Crystal & Method & Remark & Result \\
\hline
SrZrN$_2$(10-14) [R-3m] deposited on SnO$_2$(100) [P4$_2$/mnm] & r2SCAN+rVV10 & - & work of separation 1.62 J/m²; shortest distance across 2.14 Å; interface dipole -3.40 eV \\
KErS$_2$(10-14) [R-3m] deposited on SrF$_2$(110) [Fm-3m], lattice match 2 & r2SCAN+rVV10 & - & work of separation 0.849 J/m²; shortest distance across 2.26 Å; interface dipole 1.72 eV \\
NiGe(210) covered by W(110) & r2SCAN+rVV10 & - & work of separation 3.73 J/m²; work of adhesion (at most twice the metal's surface energy) 3.73 J/m²; contact angle 93 degrees; spacing 1.92 Å \\
F-43m BP(110) on Cmcm BaZnOS(110) & r2SCAN+rVV10 & - & work of separation 1.78 J/m²; shortest distance across 1.50 Å; interface dipole 1.91 eV \\
Si$_3$N$_4$(10-10) [P6$_3$/m] deposited on RbPrSe$_2$(0001) [R-3m] & r2SCAN+rVV10 & - & work of separation 0.47 J/m²; shortest distance across 2.77 Å; interface dipole 3.11 eV \\
P42/mnm V8N(110) on Pbam PbZrO3(001) & r2SCAN+rVV10 & this method failed a lab check: work of separation & work of separation 2.69 J/m² \\
Fm-3m Au(100) on Fddd Sc2S3(001) & r2SCAN+rVV10 & this method failed a lab check: work of separation & work of separation 0.99 J/m² \\
NaAlF$_4$(010) [Cmcm] deposited on YF$_3$(010) [Pnma] & r2SCAN+rVV10 & - & work of separation 0.396 J/m²; shortest distance across 2.19 Å; interface dipole -0.970 eV \\
CaBr$_2$(100) [Pnnm] deposited on BaSiO$_3$(001) [P2$_1$2$_1$2$_1$] & r2SCAN+rVV10 & - & work of separation 0.300 J/m²; shortest distance across 2.20 Å; interface dipole 2.01 eV \\
TaRu(101) [P4/mmm] deposited on CdTe(100) [F-43m] & r2SCAN+rVV10 & this method failed a lab check: work of separation & work of separation 2.05 J/m² \\
K(110) [Im-3m] deposited on MoS$_2$(0001) [P6$_3$/mmc] & r2SCAN+rVV10 & this method failed a lab check: work of separation & work of separation 0.68 J/m² \\
Ba$_2$ZrO$_4$(001) [I4/mmm] deposited on Ga$_2$O$_3$(100) [C2/m] & r2SCAN+rVV10 & - & work of separation 0.927 J/m²; shortest distance across 1.95 Å; interface dipole -2.34 eV \\
TaON(11-1) [P2$_1$/c] deposited on AgI(100) [F-43m] & r2SCAN+rVV10 & - & work of separation 0.38 J/m²; shortest distance across 2.29 Å; interface dipole -0.45 eV \\
B-ended ReB$_2$(0001) covered by Nb(110) & r2SCAN+rVV10 & this method failed its lab check & work of separation 4.73 J/m²; work of adhesion (at most twice the metal's surface energy) 4.73 J/m²; contact angle 25 degrees \\
Imma Zn2SnO4(101) [spinel (111)] on P63/mmc K3Sb(10-10) & r2SCAN+rVV10 & - & work of separation 1.32 J/m²; shortest distance across 2.49 Å; interface dipole 1.67 eV \\
Pm-3m FeCo(110) on Fm-3m Li2O(111) & r2SCAN+rVV10 & this method failed a lab check: work of separation & work of separation 0.652 J/m² \\